[MACE-MPA-0 (machine-learned potential)] tetragonal YRu2P2 (space group I4/mmm): cell volume = 159.2 Å³, number of formula units Z = 2
[r2SCAN+U] orthorhombic NiCoRuO4 (space group Imma): conventional cell volume (28 atoms) = 303.5 Å³, volume per atom = 10.84 Å³
[r²SCAN] monoclinic NbVO5 (space group Cc): cell volume (Z = 4) = 314.5 Å³, volume per atom = 11.23 Å³
[HSE06] trigonal Ga4AlBAs6 (space group P3m1): volume of the unit cell = 255.8 Å³, number of formula units Z = 1, volume per atom = 21.32 Å³
[vdW-DF-cx] AlSb: unit cell volume = 235.0 Å³, number of formula units Z = 4
[PBEsol] orthorhombic Ga2AlTe4 (space group Fmm2): unit cell volume = 858.3 Å³, number of atoms in the cell = 28
[PBEsol] orthorhombic NbV2Si6 (space group C222): cell volume = 236.6 Å³, number of formula units Z = 2
[PBE] rhombohedral lacunar spinel GaMo4Se8: volume of the conventional unit cell (hexagonal axes, 39 atoms) = 817.0 Å³
[r²SCAN] monoclinic Ba2LaAg5O6 (space group C2/m): unit cell volume (28 atoms) = 477.1 Å³
[r²SCAN] W3Ir2Ni (space group P4/mmm): cell volume V (6 atoms) = 85.92 Å³
[r²SCAN] orthorhombic LaNi3Zn2 (space group Cmcm): volume of the conventional unit cell = 384.0 Å³, number of atoms in the cell = 24
[WC] tetragonal Sr2ZrSnO6 (space group P4/mmm): unit cell volume (10 atoms) = 139.0 Å³, volume per atom = 13.90 Å³
[r²SCAN] SrSnN2 (space group I-42d): cell volume (16 atoms) = 271.9 Å³
[r²SCAN] trigonal InGa2AlP4 (space group P3m1): cell volume (8 atoms) = 173.2 Å³
[PBEsol] rhombohedral CaCSe3 (space group R-3c): volume of the conventional unit cell (hexagonal axes) = 772.1 Å³, number of atoms in the cell = 30
[r²SCAN] MgHfPd2Ga2 (space group P-3m1): cell volume (Z = 1) = 100.4 Å³
[r2SCAN+rVV10] monoclinic RbAuBr3 (space group C2/m): unit cell volume = 648.4 Å³, number of formula units Z = 4
[r2SCAN+rVV10] rhombohedral La2NiTe (space group R-3m): cell volume (hexagonal axes) = 353.2 Å³, number of atoms in the cell = 12
[PBEsol] Cs4UO5 (space group I4): unit cell volume = 471.0 Å³, number of atoms in the cell = 20
[HSE12] tetragonal SrPdPb3 (space group I4mm): volume of the conventional unit cell = 290.3 Å³, number of atoms in the cell = 10, volume per atom = 29.03 Å³
[r²SCAN] Sr2HfTiN4 (space group P4mm): cell volume = 124.4 Å³, number of atoms in the cell = 8, volume per atom = 15.55 Å³
[HSE06] orthorhombic TaVGe (space group Fmmm): volume of the unit cell = 373.1 Å³, number of formula units Z = 8, volume per atom = 15.54 Å³
[SevenNet-l3i5 (machine-learned potential)] monoclinic Al3Te2Se (space group C2/m): unit-cell volume (12 atoms) = 278.2 Å³
[PBEsol] cubic SrIr2 (space group Fd-3m): unit cell volume = 445.8 Å³, number of formula units Z = 8, volume per atom = 18.58 Å³